crystal, symmetry, case, functional, remark, calculated minimum vertical band gap [eV]
SiI4, I-42m, -, N12-SX, -, 3.719
Mg2STe, R3m, "(11-20) surface, 10.6 Å film", HISS+SOC, -, 3.257
CsVCl₆, "C2/m, monoclinic", "(010) slab, 17.2 Å thin film", HSE03, -, 1.712
Ba₂YSbO₆, "R3̄, rhombohedral", keeping the Ba₂BiSbO₆ lattice, GAM, doubtful, 3.153